Computed values

compound & space group & theory & result \\
\hline
NbSrO$_2$Se & P4/mmm & PET-OMat-S (machine-learned potential) & cell volume 89.68 Å³; number of atoms in the cell 5 \\
TaZr3C4 & Pm-3m & r2SCAN+SOC & unit cell volume 99.85 Å³; number of formula units Z 1 \\
Pd-Ag-Cd-In compound PdAg$_5$CdIn & P4/mmm & r²SCAN & cell volume 141.4 Å³; number of atoms in the cell 8; volume per atom 17.68 Å³ \\
Mo3N & P6322 & HSE06 & unit cell volume 102.9 Å³; number of formula units Z 2 \\